| Crystal | Space group | Method | Remark | Total magnetic moment per formula unit [μB] |
|---|---|---|---|---|
| BCoInRh2 | P4/mmm | r2SCAN meta-GGA | - | 0.14 |
| I2RbTl | I4_1/amd | r2SCAN meta-GGA | - | 0.00 |
| Ni5SbTe2 | I4/mmm | r2SCAN+rVV10 | - | 0.00 |
| Cu19O20 | P-1 | r2SCAN+U+rVV10 | - | 0.00 |
| LiVO3 (lithium metavanadate) | R3c | HSEsol | - | 0.00 |
| AcAgCu2O7Ra2 | Pmmm | r2SCAN meta-GGA | - | 0.00 |
| B2Ce3N3Ni2 | I4/mmm | r2SCAN meta-GGA | - | 1.87 |
| C2NTi3 | P6_3/mmc | r2SCAN meta-GGA | - | 0.00 |
| As3Mg2Rh3 | Immm | r2SCAN meta-GGA | - | 0.00 |
| K4Mo14N21 | R3 | r2SCAN meta-GGA | - | 0.00 |
| FeInMn2 | F-43m | HSE06 hybrid DFT | not the ground state | 11.53 |
| Al2S3 (aluminium sulfide) | Cc | r2SCAN meta-GGA | - | 0.00 |
| CCo3Pd | Pm-3m | AM05+SOC | another spin order may be lower | 3.98 |
| CrP (chromium monophosphide) | Pnma | r2SCAN meta-GGA | - | 0.00 |
| CrCuMg30O32 | P4/mmm | r2SCAN+U | - | 3.00 |
| H3LiPt | Cmcm | r2SCAN meta-GGA | - | 0.00 |
| AlFe2Ge | P4/mmm | GGA-PBEsol | - | 0.17 |
| PdFe2 | P63/mmc | GGA-PBEsol | - | 5.89 |
| BOs3Pa | Pm-3m | r2SCAN+rVV10 | - | 0.00 |
| CoFe | Pmma | mBEEF | not the ground state | 4.25 |
| ZrNi2P2 | I4/mmm | GGA-PBE | - | 0.00 |
| NaAg2Te2 | P-3m1 | r2SCAN meta-GGA | - | 0.00 |
| InMnSn | P4/nmm | rev-vdW-DF2 | other calculations of this phase find no net moment | 3.22 |
| L-antimony(III) oxyfluoride | - | rev-vdW-DF2 | - | 0.00 |
| Mg2Pd5Sb | Pbam | r2SCAN meta-GGA | - | 0.00 |
| BaMn3O12P3 | Imma | r2SCAN+U | - | 14.00 |
| B2Ce2NiRh5 | I4/mmm | GGA-PBEsol | another spin order may be lower | 0.91 |
| Bi2Fe2Sr | Pm | GGA-PBE | - | 0.00 |
| LiPd2Si | Fm-3m | GGA-PBE | - | 0.00 |
| Co2CuGe3 | P6_3cm | r2SCAN meta-GGA | the magnetic order is undecided | 0.00 |
| CrMgO2 | R-3m | DFT-LDA | not the ground state | 2.07 |
| C5NTi3W3 | P6_3mc | r2SCAN meta-GGA | - | 0.00 |